DFT results

Ba3Sr3Bi2N2 (P63/mmc) / the Wannier-Mott model (on r2SCAN's masses and permittivity) (remark: by the Wannier-Mott model) / calculated electron–hole binding energy counted in the optical gap E_opt 0.02 eV